DFT results

r²SCAN+rVV10 predicts that SiO2(100) (P41212) on monoclinic Zn3Mo2O9(001), coincidence cell 3 has a shortest interatomic distance across the interface of 1.59 Å.
r²SCAN+rVV10 gives P-6m2 MoC(10-10) on Fm-3m PbTe(100) a shortest interatomic distance across the interface of 2.17 Å.
r²SCAN+rVV10 predicts that tetragonal ZrSiS(001) on orthorhombic Sr2GeSe4(100) has a shortest interatomic distance across the interface of 3.02 Å and a potential step due to the interface dipole of 0.62 eV.
r²SCAN+rVV10 gives Pm-3m Ni3Ge(110) on P-3m1 CaZn2P2(0001) a shortest interatomic distance across the interface of 2.23 Å and a potential step due to the interface dipole of 0.17 eV.
r²SCAN+rVV10 predicts that tetragonal MoO2(100) on tetragonal Cu2CdSnS4(103) has a shortest interatomic distance across the interface of 2.04 Å and a potential step due to the interface dipole of 0.869 eV.
r²SCAN+rVV10 gives I4/mmm In(001) on Pmn21 Cu2CdSiSe4(010) a shortest interatomic distance across the interface of 2.67 Å and a potential step due to the interface dipole of -0.32 eV.
r²SCAN+rVV10 gives SiO2(100) (P41212) on tetragonal CuInSe2(110) a shortest interatomic distance across the interface of 2.04 Å.
r²SCAN+rVV10 gives cubic LaRh2(110) on tetragonal InGaSb2(100) [zincblende (110)], coincidence cell 2 a shortest interatomic distance across the interface of 2.58 Å and a potential step due to the interface dipole of -0.766 eV.